Calculated properties

tetragonal CoRuRh$_{2}$ [P4/mmm] | DFT (r2SCAN) | D(E$_{F}$) 0.88 per eV per atom
tetragonal Mn$_{3}$RuRh$_{12}$ [P4/mmm] | DFT (r2SCAN) | D(E$_{F}$) 1.00 per eV per atom
NpPo [R-3m] | r2SCAN+rVV10 | D(E$_{F}$) 0.92 per eV per atom
monoclinic NiInZrS$_{3}$ [P2$_{1}$/m] | DFT (r2SCAN) | D(E$_{F}$) 0.32 per eV per atom
La2NiZn [P21/m] | DFT (r2SCAN) | D(E$_{F}$) 0.69 per eV per atom
orthorhombic VMn$_{2}$Si$_{6}$ [C222] | DFT (r2SCAN) | D(E$_{F}$) 0.098 per eV per atom
monoclinic NiPtSi$_{2}$ [P2$_{1}$/m] | DFT (r2SCAN) | D(E$_{F}$) 0.34 per eV per atom
tetragonal La$_{3}$O$_{4}$Te [P4/mmm] | DFT (r2SCAN) | D(E$_{F}$) 0.33 per eV per atom
CrB-type YbSi [Cmcm] | DFT (r2SCAN) | D(E$_{F}$) 0.99 per eV per atom
monoclinic V$_{3}$CrRh$_{6}$ [P2$_{1}$/m] | DFT (r2SCAN) | D(E$_{F}$) 0.66 per eV per atom
Zr3RhIrIn3 [P-6] | DFT (r2SCAN) | D(E$_{F}$) 0.34 per eV per atom
monoclinic Pt$_{7}$Ag$_{4}$ [C2/m] | DFT (r2SCAN) | D(E$_{F}$) 0.74 per eV per atom